Li2CrO3 [C2/c] / PBE+U / maximum site-projected spin moment 2.100 Bohr magnetons
NiOsO4 [Cmcm] / r2SCAN / mass per unit volume 6.96 g/cm³ / cohesive energy (E_coh) 5.01 eV/atom
delafossite ScCuO2 [R-3m], +3% isotropic strain within the (10-10) plane / PBEsol / ΔE vs. the undeformed cell 21.89 meV/atom / average in-plane stress (tensile positive) 9.120 GPa
rocksalt NaF, 4.5 GPa / PBEsol / theoretical E_gap 6.60 eV; vs experiment: NaF (Fm-3m) at ambient pressure: band gap = 11.5 eV (approximate)
Mg3Pt4Sb4 [P-43m] / r2SCAN, from the optical spectrum / intraband plasma frequency 5.36 eV
delta′-NbN, +2% equibiaxial strain in (0001), other strain components zero / SevenNet-0 (machine-learned potential) / ΔE vs. the undeformed cell 18.18 meV/atom / average in-plane stress (tensile positive) 13.16 GPa
Ti2PtAl [P4/mmm] / r2SCAN / lowest optical phonon frequency at Γ (imaginary shown as negative) 123.6 cm⁻¹
LiCoF4 [P2_1/c] / r2SCAN+U / theoretical direct band gap 2.57 eV